formula & symmetry & method & computed minimum vertical gap between the valence and conduction bands [eV] \\
\hline
CaNi2O3(O2) & Pmmn & HSE06 & 1.84 \\